With DFT-r2SCAN, we obtain for Sr5ZnGa4 (space group P4/mmm, #123) a spectral extent of optical hyperbolicity of 0.00 eV and an average interband contribution to Im(ε) in the 800–2500 nm range of 26.

With DFT-r2SCAN, we obtain for CaCuAuGa2 (space group I-4m2, #119) a (ρλ)_max (worst transport axis) of 11.0 ×10⁻¹⁶ Ω m².

With DFT-r2SCAN, we obtain for Ca2AlOsO6 (space group P21/c) a 3p orbital population per Al atom (occupied states) of 0.6, a normalized first moment of the occupied Al 3p projected density of states about the VBM of -5.85 eV, a 5d orbital population per Os atom (occupied states) of 5.3, a normalized first moment of the occupied Os 5d projected density of states about the VBM of -4.77 eV, a 2p orbital population per O atom (occupied states) of 5.1 and a normalized first moment of the occupied O 2p projected density of states about the VBM of -3.99 eV.

With DFT-r2SCAN, we obtain for HfNi5 (space group P6/mmm, #191) a volume per atom of 12 Å³ per atom.

Calculations on H in an interstitial position in CaAs2O6 (space group P-31m, #162) with r2SCAN with HSE06 band edges (remark: further charges may be stable) yield a zero-phonon line energy E_ZPL for capture of a hole by the defect with charge -1 of 4.64 eV, a lattice reorganization energy λ (h⁺ capture, initial q = -1) of 1.35 eV, an avg. phonon energy (h⁺ capture at q = -1) of 63 meV, a lower limit on the Huang–Rhys factor for hole capture by a center of charge -1 of 21.5, a classical activation barrier to radiationless hole capture at a centre of charge -1 of 2.01 eV and an emission peak energy for radiative hole capture in charge state -1 of 3.29 eV.

Calculations on CrB-type YSi (space group Cmcm) (+3% biaxial strain in the (100) plane) with DFT (LDA) yield a softest optical mode frequency at q = 0 (negative if unstable) of 148.9 cm-1.

With r2SCAN+rVV10, we obtain for AlP (110) with a CoSi2 (110) overlayer a shortest interfacial contact distance of 2.29 Å and an interface dipole potential step ΔV of 0.37 eV.

With DFT-r2SCAN, we obtain for ZrGaGe (space group Cmcm, #63) a 4d orbital population per Zr atom (occupied states) of 3.2, a DOS-weighted average of E − EF over occupied Zr 4d states of -2.24 eV, a 4s orbital population per Ga atom (occupied states) of 1.1, a DOS-weighted average of E − EF over occupied Ga 4s states of -6.05 eV, a 4p orbital population per Ga atom (occupied states) of 2.1 and a DOS-weighted average of E − EF over occupied Ga 4p states of -3.05 eV.